Simulation summary

antiperovskite Mg₃BiN | HSE06 + SOC | undoped conductivity over relaxation time (600 K): 0.0023 ×10¹⁸ per Ω m s | undoped conductivity over relaxation time (900 K): 0.055 ×10¹⁸ per Ω m s
RbLu7Ga6Si2O24 (C2), (11-1) surface | DFT (r2SCAN) | surface energy: 1.3 J/m²
NbP₂Se₆ (P1, No. 1) | r²SCAN+rVV10 | exfoliation energy: 16.8 meV/Å² | exfoliation energy: 66 meV/atom | layer ionisation energy: 5.43 eV | layer electron affinity: 4.76 eV
Ti₁₀Sn₆B (P3̄1m, No. 162), 119Sn Mössbauer spectrum | DFT (r2SCAN) | isomer shift against CaSnO3 or SnO2 (Sn): 1.71 mm/s | quadrupole splitting (Sn): 1.26 mm/s | field gradient Vzz (Sn): -13.4 ×10²¹ V/m² | field gradient's asymmetry (Sn): 0.93
Li2PdSb (F-43m) | DFT (r2SCAN) | nearest neighbours (Li–Li): 2.75 Å | nearest neighbours (Li–Pd): 2.75 Å | nearest neighbours (Li–Sb): 2.75 Å
CaMgPd₆ (P4/mmm, No. 123) | SOGGA | volume: 16 Å³ per atom
NbH₂ on top of ZnO (0001̄) | DFT (r2SCAN) | interface energy: -1.36 J/m²
Rb₉O₂ (P2₁/m, No. 11) | r²SCAN+rVV10 | states at the Fermi level per eV per atom of its element (O 2p): 0.071
FeNi₃ (I4/mmm, No. 139), constrained to the FePd₃ lattice | PBEsol+DMFT | largest lasting moment of a d shell in the paramagnet: 2.828 μB | largest instantaneous moment of a d shell: 2.952 μB
SmBiW2O9 (Pnma) | r²SCAN shifted to the HSE06 gap (remark: 4f levels left out) | onset of direct absorption at 1 per μm: 4.52 eV | computed onset above band gap: 0.12 eV | onset of direct absorption at 10 per μm: 5.02 eV | direct absorption at 589 nm: 0.00 per μm | efficiency of an ideal solar cell 0.5 μm thick by direct absorption: 0.0 %
Ba₄PI₂Br (P2/m, No. 10) | r²SCAN+rVV10 | electrons per atom (filled shells, Br 4p): 5.7 | band centre from the Fermi level (filled shells, Br 4p): -6.39 eV
Sr2Al6O11 (Pnnm), neutral Sr vacancy, site 4g at 0.04 0.15 0, Sr-rich | DFT (r2SCAN) | formation energy: 10.1 eV
LaMg2Au4In (R-3m) | DFT (r2SCAN) | electrons per atom (filled shells, La 5d): 2.2 | band centre from the Fermi level (filled shells, La 5d): -2.30 eV | electrons per atom (filled shells, La 4f): 0.2 | band centre from the Fermi level (filled shells, La 4f): -2.29 eV | electrons per atom (filled shells, Au 5d): 9.7 | band centre from the Fermi level (filled shells, Au 5d): -4.88 eV
Ta2Se3 (C2/m) | DFT (r2SCAN) | volume: 21 Å³ per atom
Hf₅IrGa₂ (Fmmm, No. 69) | DFT (r2SCAN) | lattice constant a: 9.736 Å | lattice constant b: 9.736 Å | lattice constant c: 12.98 Å
CdVO₃Cl (Pnma, No. 62) | DFT (r2SCAN) | gap slope with pressure: 9.7 meV/GPa | computed gap slope with log volume: -0.39 eV | computed least direct gap slope with log volume: -0.55 eV | hydrostatic bulk modulus: 40.4 GPa
Ag₂HgPbTe₄ (I4̄2m, No. 121) | DFT (r2SCAN) | volume: 35 Å³ per atom
Ca₃Mn₂O₇ (Cmc2₁, No. 36), (110) facet, terminated by O (out of CaO) over Ca (out of CaO) and O | r²SCAN+U | moment within spheres of topmost atoms (Mn): 2.38 μB
SrIrAl5 (P4/mmm) | DFT (r2SCAN) | permittivity at 633 nm (ε1): -3.7 | permittivity at 633 nm (ε2): 24
cubic HfO₂ (111) on top of RbN₃ (100) | r²SCAN+rVV10 with HSE06 band edges | valence offset (film less substrate): 0.18 eV | conduction offset (film less substrate): 0.05 eV
TaVSn₂ (I4mm, No. 107), 2 GPa | DFT (r2SCAN) | computed band gap: 0.0 eV
AuIrS₂ (R3̄m, No. 166) | DFT (LDA) | volume: 19 Å³ per atom
Li₂MgHgN₂ (R3m, No. 160) | PET-OMat-S (machine-learned potential) | volume: 12 Å³ per atom
La₄Y₃AlO₁₂ (P1̄, No. 2) | DFT (PBEsol) (remark: doubtful) | hole mass (harmonic mean over directions): 2.339 m_e
YP₅ (P2₁/m, No. 11), (101̄) facet, terminated by P over YP₂, from the bulk band edges | hybrid DFT (HSE06) | surface ionization energy: 5.3 eV
Ba₂PtCuZn₆ (R3̄m, No. 166) | DFT (r2SCAN) | states at Fermi level with spin-orbit coupling: 0.51 per eV per atom
LaGaO₂S (P4mm, No. 99) | r²SCAN shifted to the HSE06 gap | computed onset above band gap: 0.52 eV | onset of direct absorption at 10 per μm: 4.67 eV | direct absorption at 589 nm: 0.00 per μm | efficiency of an ideal solar cell 0.5 μm thick by direct absorption: 6.9 %
TaAlB₄ (P6/mmm, No. 191) | hybrid DFT (HSE06) | lowest optical phonon at the zone centre (negative if imaginary): 153.7 cm⁻¹
Fe₄Rh₃Pt₂ (C2/m, No. 12) | DFT (r2SCAN) | sizes of spin moments (with spin-orbit coupling, Fe): 3.34 μB | sizes of spin moments (with spin-orbit coupling, Rh): 0.85 μB | sizes of spin moments (with spin-orbit coupling, Pt): 0.47 μB | net spin moment (with spin-orbit coupling): 16.38 μB per formula unit
MnAu2Zn2 (C2/m) | DFT (r2SCAN) | sizes of spin moments (with spin-orbit coupling, Mn): 4.12 μB
Zn₃InAlSe₆ (R3, No. 146) | r²SCAN+rVV10 | distance to the next valence band: 0.07 eV
PtAgIn4 (P4/mmm) | DFT (r2SCAN) | width of hyperbolic range: 0.00 eV | mean interband ε2 from 800 to 2500 nm: 26